First-principles data

Formula, Space group, Theory, Remark, Result
NaNi₃O₆, "C2/m, no. 12", r2SCAN+U, -, conventional cell volume (20 atoms) 229.6 Å³
Hf₃NiCo₂, "P3̄m1, no. 164", GGA-PBEsol, -, conventional cell volume (12 atoms) 183.2 Å³; volume per atom 15.27 Å³
Rb₂NaCu₂Cl₆, "C2/m, no. 12", r2SCAN+rVV10, -, cell volume (Z = 2) 590.7 Å³
NdSb₂O₄Cl, "P4/mmm, no. 123", N12, -, volume of the conventional unit cell 126.7 Å³; number of atoms in the cell 8; volume per atom 15.84 Å³
SbAsP₆, "R3, no. 146", r²SCAN, -, "unit cell volume (hexagonal axes, 24 atoms) 529.3 Å³"
ordered Mg₀.₂Cd₀.₄Hg₀.₄Te, "R3m, no. 160", GGA-PBEsol, -, unit cell volume (hexagonal axes) 1026 Å³; number of atoms in the cell 30; volume per atom 34.21 Å³
AuAgCo₂In₂, "P6̄m2, no. 187", PET-OMat-S (machine-learned potential), not the ground state, unit cell volume (6 atoms) 103.6 Å³
dimanganese nitride, "Pnnm, no. 58", r²SCAN, -, unit-cell volume 59.86 Å³; number of atoms in the cell 6